We ran r2SCAN+rVV10 on Rb2Pt3Te4 (Fddd) and found that its magnetization M is 0.00 μB/atom. When CeN$_4$Ti$_2$ (#63) is calculated with GGA-PBE, the magnetization M is 0.00 μB/atom.